Compound  Space group  Theory  Volume of the conventional unit cell [Å³]  Number of formula units Z
CdBe₄Te₅  I4̄m2  r2SCAN+rVV10  491.4  2